Computed values

Q: What does r2SCAN+U give for RuFeRa2O6 (P6_3mc, No. 186)?
A: The unit cell volume is 286.0 Å³ and the number of formula units Z is 2.

Task: estimate the DFT-PBEsol result for Zn2PI (R3m, No. 160).
Answer: unit cell volume (hexagonal axes, Z = 3) 301.3 Å³ and volume per atom 25.11 Å³

Task: estimate the DFT-PBE result for InPdYO4 (I4mm, No. 107).
Answer: unit cell volume 180.4 Å³ and number of atoms in the cell 14

Q: What does DFT-r2SCAN give for Ni2Sc2Ge3 (Cmcm, No. 63)?
A: The conventional cell volume is 439.9 Å³ and the number of atoms in the cell is 28.

Task: estimate the DFT-PBE result for Sn2K2AsSb (P3m1, No. 156).
Answer: cell volume 212.0 Å³ and number of formula units Z 1

Task: estimate the DFT (LDA) result for SnTi2 (I4/mmm, No. 139).
Answer: volume of the conventional unit cell 103.4 Å³ and number of formula units Z 2

Task: estimate the DFT-r2SCAN result for In3SbTe2 (P-3m1, No. 164).
Answer: unit cell volume (6 atoms) 176.3 Å³

Task: estimate the PET-OMAD-S (machine-learned potential) result for Ag2MgGeSe4 (I-42m, No. 121).
Answer: unit cell volume 404.2 Å³ and number of atoms in the cell 16

Q: What does DFT-r2SCAN give for Y5P4 (I4/m, No. 87)?
A: The unit cell volume (Z = 2) is 447.1 Å³.

Q: What does PET-MAD-S 1.6 (machine-learned potential) give for Ga3Zn3Ti (R-3m, No. 166)?
A: The unit cell volume (hexagonal axes) is 346.5 Å³, the number of formula units Z is 3 and the volume per atom is 16.50 Å³.

Task: estimate the DFT-r2SCAN result for Co3VSc2 (R-3m, No. 166).
Answer: unit cell volume (hexagonal axes, Z = 3) 247.3 Å³

Q: What does DFT-r2SCAN give for Al3Y5La (P-62m, No. 189)?
A: The unit cell volume is 490.7 Å³ and the number of formula units Z is 2.

Q: What does r2SCAN+D3(BJ) give for Zr3S2Se4 (P-3m1)?
A: The volume of the unit cell (Z = 1) is 221.3 Å³ and the volume per atom is 24.59 Å³.

Q: What does DFT-r2SCAN give for In3CuSc5 (P6_3/mcm, No. 193)?
A: The unit-cell volume (18 atoms) is 398.0 Å³.

Q: What does PBE+D3(BJ) give for ScAuBr4 (C2/m, No. 12)?
A: The unit cell volume (Z = 2) is 351.5 Å³ and the volume per atom is 29.29 Å³.

Q: What does r2SCAN+rVV10 give for perovskite ZrBaS3 (Pnma, No. 62)?
A: The unit-cell volume (Z = 4) is 497.2 Å³.

Q: What does MACE-MPA-0 (machine-learned potential) give for CoMnSi4 (P4/mmm, No. 123)?
A: The unit-cell volume is 76.60 Å³, the number of atoms in the cell is 6 and the volume per atom is 12.77 Å³.

Q: What does DFT-r2SCAN give for Bi2CuO6 (I4/m)?
A: The unit cell volume (72 atoms) is 1161 Å³.

Q: What does PET-MAD-S 1.6 (machine-learned potential) give for GeSi5C5Sn (Cm, No. 8)?
A: The cell volume (24 atoms) is 302.8 Å³.

Q: What does DFT-HSE06 give for AgPtRh (P2/m, No. 10)?
A: The cell volume (6 atoms) is 91.63 Å³ and the volume per atom is 15.27 Å³.

Task: estimate the DFT-PBEsol result for PdK2Br4 (P4/mmm, No. 123).
Answer: cell volume 231.7 Å³ and number of atoms in the cell 7

Task: estimate the SCAN result for BeZn2CdTe4 (P-42m).
Answer: unit cell volume 224.0 Å³ and number of formula units Z 1

Q: What does PET-MAD-S 1.6 (machine-learned potential) give for ordered Hf0.5Zr0.5O2 (P2_1/m, No. 11)?
A: The volume of the unit cell (12 atoms) is 134.4 Å³ and the volume per atom is 11.20 Å³.

Task: estimate the AM05 result for CoS2 (Pa-3).
Answer: unit cell volume 155.5 Å³ and number of atoms in the cell 12